Computed values

HfZr2N3 in #139
functional: PET-OMat-S (machine-learned potential)
conventional cell volume: 143.8 Å³
number of formula units Z: 2

Cs3Bi2I6Cl3 in #164
functional: vdW-DF-cx
unit cell volume: 579.7 Å³
number of formula units Z: 1

VPd3 in #194
functional: DFT-HSE06
cell volume (Z = 2): 119.8 Å³

MgCd7Te16 in #81
functional: r2SCAN+rVV10
volume of the conventional unit cell: 798.0 Å³
number of formula units Z: 1

CaMgPt2Al2 in #164
functional: DFT-r2SCAN
volume of the conventional unit cell: 113.7 Å³
number of atoms in the cell: 6

SrAlO(BO3) in #37
functional: DFT-PBEsol
unit cell volume (56 atoms): 793.5 Å³

Sr2TiSnO6 in I4/m
functional: PET-OMat-S+D3(BJ) (machine-learned potential)
unit cell volume: 254.7 Å³
number of formula units Z: 2
volume per atom: 12.73 Å³

ZrNi2Si2 in #139
functional: DFT-r2SCAN
volume of the conventional unit cell (Z = 2): 135.6 Å³

Bi3InO6 in R-3
functional: r2SCAN+rVV10
cell volume V (hexagonal axes, 60 atoms): 974.4 Å³

CoAu3AgCd3 in #99
functional: PET-OMat-S (machine-learned potential)
unit cell volume (8 atoms): 144.9 Å³

Ni2GaO4 in #227
functional: DFT-r2SCAN
unit cell volume (56 atoms): 549.4 Å³

Sn6SiO8 in #216
functional: DFT-r2SCAN
cell volume (60 atoms): 1113 Å³

Ti3ON in #161
functional: r2SCAN+rVV10
volume of the unit cell (hexagonal axes): 331.2 Å³
number of formula units Z: 6
volume per atom: 11.04 Å³

Mn3Ga2Al2 in #12
functional: DFT-r2SCAN
volume of the unit cell: 197.8 Å³
number of atoms in the cell: 14

LiCa3IrO6 in #167
functional: DFT-r2SCAN
volume of the conventional unit cell (hexagonal axes, 66 atoms): 790.0 Å³

Ba2IrNi in #160
functional: r2SCAN+D3(BJ)
volume of the conventional unit cell (hexagonal axes, 12 atoms): 394.9 Å³
volume per atom: 32.91 Å³